| Crystal | Symmetry | Functional | Result |
|---|---|---|---|
| Zn2SnGeO6 | R3 | PET-OMAD-S (machine-learned potential) | conventional cell volume (hexagonal axes) 312.3 Å³; number of formula units Z 3; volume per atom 10.41 Å³ |
| hafnium digermanide | C2/m | r²SCAN | conventional cell volume (12 atoms) 222.5 Å³; volume per atom 18.54 Å³ |
| CaInBr3 | Pnma | r²SCAN | conventional cell volume (20 atoms) 674.7 Å³ |
| Sr3SnS | Pm-3m | PBEsol | conventional cell volume (Z = 1) 174.5 Å³; volume per atom 34.90 Å³ |
| LiFeSn2O6 | R3 | SevenNet-0 (machine-learned potential) | conventional cell volume (hexagonal axes) 344.3 Å³; number of atoms in the cell 30; volume per atom 11.48 Å³ |
| Ga3Al2P4Bi | R3m | GFN1-xTB (tight binding) | conventional cell volume (hexagonal axes, Z = 3) 736.2 Å³ |
| NiAu7 | Fm-3m | PBEsol | conventional cell volume (Z = 4) 519.8 Å³ |
| In2Ga3PAs4 | R3m | optB88-vdW | conventional cell volume (hexagonal axes, 30 atoms) 760.6 Å³ |